When monoclinic Zr3Te [No. 11] is calculated with r2SCAN, the mean interband ε″ (800–2500 nm) is 37. We ran HSE06 on the Mg–Zn complex (Mg_Cu–Zn_Cu) in cubic Cu2O [No. 224] (remark: the host may rearrange around Mg_Cu–Zn_Cu(0); the host may rearrange around Mg_Cu(-1)) and found that its E_bind (isolated defects minus complex) for Fermi energy at the conduction band edge is 1.09 eV.